## potassium copper vanadium telluride (K₂Cu₂VTe₄) (space group C222)
r²SCAN+rVV10 results
hull distance: 0.0 meV per atom
atomization energy per atom: 3.43 eV atom⁻¹
density of states at the Fermi level: 0.29 per eV per atom
band value of the electronic specific heat coefficient: 6.21 mJ/(mol K²)
ρ: 4.98 g/cm^3
E_form (SOC): -0.638 eV atom⁻¹

## B2 YZn (space group Pm3̄m)
DFT-r2SCAN results
vibrational entropy S_vib at T = 50 K: 11.6 J/(mol K)
vibrational entropy S_vib at T = 100 K: 34.0 J/(mol K)
vibrational entropy S_vib at T = 200 K: 64.4 J/(mol K)
vibrational entropy S_vib at T = 298 K: 83.6 J/(mol K)
vibrational entropy S_vib at T = 600 K: 118.0 J/(mol K)
vibrational entropy S_vib at T = 1000 K: 143.4 J/(mol K)

## SrPbGeO₄ (space group P2₁2₁2₁)
DFT-r2SCAN results
isochoric molar heat capacity at 50 K: 37.8 J/(mol K)
isochoric molar heat capacity at 100 K: 77.7 J/(mol K)
isochoric molar heat capacity at 200 K: 120.4 J/(mol K)
isochoric molar heat capacity at 298 K: 140.7 J/(mol K)
isochoric molar heat capacity at 600 K: 163.8 J/(mol K)
isochoric molar heat capacity at 1000 K: 170.1 J/(mol K)

## europium aluminum arsenide (Eu₃Al₂As₄) (space group C2/c)
r²SCAN+rVV10 results
hull distance: 0.0 meV per atom
atomization energy per atom: 4.15 eV atom⁻¹
density of states at the Fermi level: 0.05 per eV per atom
band value of the electronic specific heat coefficient: 0.99 mJ/(mol K²)
ρ: 5.91 g/cm^3
lab value: density = 5.718 g/cm³ (monoclinic, single crystal, 200 K, from X-ray cell)